Simulation summary

[r2SCAN meta-GGA] monoclinic Th3As2N2 (C2/m, #12): r2SCAN gap without SOC = 0.79 eV
[r2SCAN meta-GGA] monoclinic C12H18O5 (Pc, #7): r2SCAN gap without SOC = 3.39 eV
[r2SCAN meta-GGA] monoclinic C6H22B10Ge2 (P2/c, #13): r2SCAN gap without SOC = 5.14 eV
[r2SCAN meta-GGA] Na2BaV2O7 (R32): r2SCAN gap without SOC = 4.00 eV
[r2SCAN meta-GGA] Lu5Y3O12 (I212121): r2SCAN gap without SOC = 4.36 eV
[r2SCAN meta-GGA] Li2Ti2NiPdGa2 (P-4m2): r2SCAN gap without SOC = 0.63 eV
[r2SCAN meta-GGA] tetragonal ZnAc2BaO5 (I4/mcm, #140): r2SCAN gap without SOC = 3.96 eV
[r2SCAN meta-GGA] orthorhombic CuYBaTeS2 (Cmcm, #63): r2SCAN gap without SOC = 0.92 eV
[r2SCAN meta-GGA] rhombohedral In3Tl2KF12 (R-3m, #166): r2SCAN gap without SOC = 4.45 eV
[r2SCAN meta-GGA] α-rubidium azide: r2SCAN gap without SOC = 4.70 eV